Computed values

LDA gives Ba₂Cl₃F in Pn-3m (remark: doubtful: the cell and its end members may not have kept one structure) a ΔE_mix vs. Fm-3m BaF₂ and Fm-3m BaCl₂ of 133.4 meV atom⁻¹.

r²SCAN gives NbC (niobium carbide) in P-6m2 (lattice fixed to that of MoC) a N(E) within ~0.2 eV of E_F of 0.648 states/eV per atom, a Fermi-surface average of v_F of 4.433 10⁵ m/s, a direction-averaged Drude plasma frequency of 6.086 eV, an unscreened plasma energy in the basal plane of 6.104 eV, a c-axis unscreened plasma energy of 6.051 eV and a direction-averaged resistivity scaling figure of merit (ρ_0λ) of 6.697 10⁻¹⁶ Ω m².